Calculated properties

Nb₁₀Si₇ (space group P3̄1m, No. 162), As incorporated on the Si sublattice (6-fold site), sublattice concentration 1/14 / mBEEF / DOS near EF (about ±0.4 eV) 0.480 states/eV per atom
V₂NiRu (space group P4/mmm, No. 123) / DFT-r2SCAN / worst-axis resistivity scaling figure of merit ρ0 × λ 11.1 ×10⁻¹⁶ Ω m²